Calculated properties

Q: What does AM05 give for Bi₂Sr₄S (I4/mmm)?
A: The calculated band gap is 0.31 eV.

Task: estimate the mBEEF result for CdAl₃Pd₁₂ (Im3̄m).
Answer: calculated band gap 0.00 eV

Q: What does PBEsol give for Hg₃CdS₄ (R3m) (+2.4% uniaxial strain along [11-20], other dimensions held)?
A: The calculated band gap is 0.00 eV.

Q: What does HSE06 give for Au₄Ag₂Ba (I4/mmm)?
A: The calculated band gap is 0.00 eV.

As measured, GaLiSe2 (Pna21) has a band gap of 3.57 eV.
Q: What does G0W0@HSE06 give for orthorhombic GaLiSe₂ (on the r2SCAN structure)?
A: The calculated band gap is 3.96 eV.

Q: What does HSE06 give for K₃Cs₂H₅ (C2/m)?
A: The calculated band gap is 3.90 eV.

Task: estimate the HSE06 result for Al₈SiO₁₄ (Pmc2₁).
Answer: calculated band gap 5.12 eV

Task: estimate the HISS result for ZrHfSe₃Te (C2/m).
Answer: calculated band gap 0.64 eV

Q: What does r²SCAN+rVV10 give for ZnAuAl₂Ba (I4mm)?
A: The calculated band gap is 0.00 eV.

Q: What does DD-r²SCANH with spin-orbit coupling give for Mg₄TeSe₃ (R3m)?
A: The calculated band gap is 3.02 eV.

Q: What does HSE06 give for C₁₅H₈Br₂N₂ (P1̄)?
A: The calculated band gap is 3.25 eV.

Task: estimate the HSE06 result for a (001) film of ZnNi₄O₅ (about 7 Å thick ({110} on the underlying cubic axes)) (remark: not the ground state; doubtful).
Answer: calculated band gap 0.80 eV

Task: estimate the HSE06 result for PdTe₅ (Cmmm) (at 1.5 GPa).
Answer: calculated band gap 0.00 eV

Q: What does PBEsol+DMFT give for VTaTi₂N₂ (P4mm)?
A: The calculated band gap is 0.00 eV.

Task: estimate the GW (G0W0@PBE) result for CaWO4 (I41/a) (+3% uniaxial strain along [001], other dimensions held).
Answer: calculated band gap 6.13 eV

Q: What does HSE06 give for Cd₅S₄Se (R3m) (at 6 GPa)?
A: The calculated band gap is 1.87 eV.

Task: estimate the HSEsol result for Al₃TeS₂ (Cm).
Answer: calculated band gap 2.18 eV

Task: estimate the PBE0 result for YTiTaO6 (P-31c).
Answer: calculated band gap 5.88 eV

Task: estimate the HSE06 result for YLaS₂ (P4/mmm).
Answer: calculated band gap 0.00 eV

In the lab, GeTe (amorphous) shows an optical gap of 0.7 eV (298 K, Tauc gap).
Task: estimate the HSE06 result for cubic GeTe (Fm3̄m).
Answer: calculated band gap 0.49 eV

Q: What does MS-B86bl give for LuGa2Al4P7 (Imm2)?
A: The calculated band gap is 1.26 eV.

Task: estimate the LDA result for RuIrO₄ (P4̄2₁m) (2 + 2 superlattice).
Answer: calculated band gap 0.00 eV

Q: What does HSE06 give for TiNb4C4 (I4/m)?
A: The calculated band gap is 0.00 eV.

Q: What does LDA give for AlGa₂BP₃Sb (P3m1) (2 + 2 superlattice)?
A: The calculated band gap is 0.00 eV.

Q: What does HSE06 give for Pd2AgZn (P4/mmm)?
A: The calculated band gap is 0.00 eV.

Q: What does HSE06 give for (C₂H₆)(CH₄)(HCl)₂(PCl₂F) (P1)?
A: The calculated band gap is 6.05 eV.

Task: estimate the r²SCAN result for Sn₂MgY₃ (Pmmn).
Answer: calculated band gap 0.00 eV

Task: estimate the B3PW91 result for SnPbSb₂O₈ (C2/m).
Answer: calculated band gap 2.91 eV

Task: estimate the HSE06 result for Pt₄Cu (I4/m) (+1.6% biaxial strain in the (001) plane).
Answer: calculated band gap 0.00 eV

Q: What does r²SCAN+rVV10 give for Ag2MgSnO4 (C2/c)?
A: The calculated band gap is 1.27 eV.

Task: estimate the PBEsol result for Sc4NiPt3Cu4Sn4 (P-43m) (+1% biaxial strain in the (001) plane).
Answer: calculated band gap 0.00 eV

Q: What does r²SCAN give for Y3Se4 (Cmmm)?
A: The calculated band gap is 0.00 eV.